Simulation summary

VTa2N3 (space group R32) (on the lattice of VW2N3) was studied in MS-PBEl, where its density of states within about 0.2 eV of the Fermi level equals 0.044 states/eV per atom.
Within r²SCAN, CuIn2Bi (space group R3m) (at 6 GPa) is found to have a density of states within about 0.2 eV of the Fermi level of 0.387 states/eV per atom and a mean Fermi velocity of 9.865 10⁵ m/s.
Zr3ScN4 (space group Pm-3m) was studied in GGA-PBEsol, where its density of states within about 0.2 eV of the Fermi level equals 0.290 states/eV per atom.
ZrTe2 (space group R-3m) was studied in r2SCAN+rVV10, where its density of states within about 0.2 eV of the Fermi level equals 0.214 states/eV per atom and its mean Fermi velocity equals 4.323 10⁵ m/s.
Within HSE, Hf2ZrCo (space group Cmc21) (-1.6% uniaxial strain along [100]) is found to have a density of states within about 0.2 eV of the Fermi level of 0.745 states/eV per atom, an energy relative to the unstrained cell of 2.667 meV/atom and a uniaxial stress, positive in tension of -2.934 GPa.
In2AlMgSr2 (space group Cm) (+1.5% [010] uniaxial strain) was studied in PBEsol+D3(BJ), where its density of states within about 0.2 eV of the Fermi level equals 0.437 states/eV per atom.
Within GGA-PBEsol, MoTa4Ti (space group C2/m) is found to have a density of states within about 0.2 eV of the Fermi level of 1.312 states/eV per atom, a shear modulus (Hill average) of 64.26 GPa, a Young's modulus (Hill average) of 174.0 GPa, a Poisson's ratio (Hill average) of 0.354, a longitudinal speed of sound in a polycrystal of 4.484 km/s and a transverse speed of sound in a polycrystal of 2.133 km/s.
ZrKTe2 (space group R3m) was studied in TM, where its density of states within about 0.2 eV of the Fermi level equals 0.520 states/eV per atom and its mean Fermi velocity equals 4.256 10⁵ m/s.
quaternary Heusler CoFeCrGe (space group F-43m) was studied in GGA-PBEsol, where its density of states within about 0.2 eV of the Fermi level equals 0.731 states/eV per atom, its mean Fermi velocity equals 1.406 10⁵ m/s, its spin polarisation near the Fermi level equals 98.45 %, its shear modulus (Hill average) equals 65.87 GPa, its Young's modulus (Hill average) equals 181.1 GPa and its elastic constant C11 equals 267.7 GPa.
GaCoMg (space group I4mm) was studied in rMGGAC, where its density of states within about 0.2 eV of the Fermi level equals 0.550 states/eV per atom, its mean Fermi velocity equals 3.796 10⁵ m/s, its spin polarisation near the Fermi level equals -37.97 % and its largest spin moment on one atom equals 1.257 μB.
Within TASK, Al6CuRu (space group Cmmm) is found to have a density of states within about 0.2 eV of the Fermi level of 0.325 states/eV per atom.
Al2CoY (space group Cmcm) (+1.5% [100] uniaxial strain) was studied in HISS, where its density of states within about 0.2 eV of the Fermi level equals 0.473 states/eV per atom, its energy relative to the unstrained cell equals 1.550 meV/atom and its uniaxial stress, positive in tension equals 2.038 GPa.
Within GGA-PBEsol, BiRu2O6 (space group P-31m) (+3% equibiaxial strain in (0001), other strain components zero) (remark: doubtful: the average over energy may be far from the value at the Fermi level itself, and can even change the other way) is found to have a density of states within about 0.2 eV of the Fermi level of 0.765 states/eV per atom.
CdAu3 (space group I4/mmm) (uniaxial strain ∥ [110]: +2%, transverse dimensions constant) was studied in r²SCAN, where its density of states within about 0.2 eV of the Fermi level equals 0.279 states/eV per atom, its mean Fermi velocity equals 13.86 10⁵ m/s, its energy relative to the unstrained cell equals 3.283 meV/atom and its uniaxial stress, positive in tension equals 2.894 GPa.
Within GGA-PBEsol, Ru2MoHf3 (space group P4/mmm) (remark: doubtful) is found to have a density of states within about 0.2 eV of the Fermi level of 0.642 states/eV per atom.
Within AM05, Hf2ScN3 (space group Immm) is found to have a density of states within about 0.2 eV of the Fermi level of 0.248 states/eV per atom.
VZr2N (space group Immm) was studied in GGA-PBEsol, where its density of states within about 0.2 eV of the Fermi level equals 0.890 states/eV per atom, its mean Fermi velocity equals 2.282 10⁵ m/s, its shear modulus (Hill average) equals 68.35 GPa, its Young's modulus (Hill average) equals 179.4 GPa, its Drude plasma energy (mean over directions) equals 3.226 eV and its resistivity times mean free path, ρλ (mean over directions) equals 12.99 10⁻¹⁶ Ω m².
Y3CuN (space group Pm-3m) was studied in TM, where its density of states within about 0.2 eV of the Fermi level equals 1.342 states/eV per atom.
Mg2ZrAu2Ga2 (space group R-3m) was studied in LDA, where its density of states within about 0.2 eV of the Fermi level equals 0.422 states/eV per atom.
Within rVV10, the (110) AlCuNiIr surface (space group F-43m) (8.2 Å thin film) is found to have a density of states within about 0.2 eV of the Fermi level of 0.715 states/eV per atom.
Within BLYP, the (110) surface of La2O (space group P4/mmm) (12.8 Å film) is found to have a density of states within about 0.2 eV of the Fermi level of 0.957 states/eV per atom.
Ge2Si5C (space group P3m1) (at a pressure of 3 GPa) was studied in r²SCAN, where its density of states within about 0.2 eV of the Fermi level equals 0.095 states/eV per atom.
ZnZr2Ge (space group P4/mmm) was studied in r²SCAN, where its density of states within about 0.2 eV of the Fermi level equals 0.797 states/eV per atom, its mean Fermi velocity equals 3.798 10⁵ m/s, its Drude plasma energy (mean over directions) equals 4.726 eV, its Drude plasma energy (in the basal plane) equals 5.341 eV, its Drude plasma energy (along c) equals 3.151 eV and its resistivity times mean free path, ρλ (mean over directions) equals 10.51 10⁻¹⁶ Ω m².
Within rSCAN, PtRu (space group Pm-3m) is found to have a density of states within about 0.2 eV of the Fermi level of 1.306 states/eV per atom and a mean Fermi velocity of 4.352 10⁵ m/s.